Simulation summary

[r2SCAN+rVV10] triclinic C₆H₉NO₇S (P-1, no. 2): magnitude of the S quadrupole coupling constant = 2.79 MHz, position of the highest-frequency peak in the sulfur NQR spectrum = 1.43 MHz